{"formula": "titanium monosulfide", "sg": "Cmcm", "xc": "TPSS", "remark": "doubtful: it includes the strain energy of another functional's geometry", "E_f [eV/atom]": -1.5, "measured": "TiS (P63/mmc): formation enthalpy = -282.1 kJ/mol (298.15 K)"}
{"formula": "In1 Sc4", "sg": "I4/m", "xc": "r²SCAN", "E_f [eV/atom]": -0.2}
{"formula": "In2 O7 V2", "sg": "C2/m", "xc": "r²SCAN", "E_f [eV/atom]": -2.3}
{"formula": "orthorhombic antiperovskite Ca3PN", "xc": "r²SCAN", "E_f [eV/atom]": -1.2}
{"formula": "Fe2Ga3", "sg": "I4/mmm", "xc": "r²SCAN", "E_f [eV/atom]": 0.1}
{"formula": "Au7 Cu1", "sg": "Fm-3m", "xc": "r²SCAN", "E_f [eV/atom]": 0.0}
{"formula": "Ga1 Pd1 Sc1", "sg": "P-62m", "xc": "r²SCAN", "E_f [eV/atom]": -0.9}
{"formula": "PbFCl-type BaFI", "xc": "PBEsol", "E_f [eV/atom]": -3.0}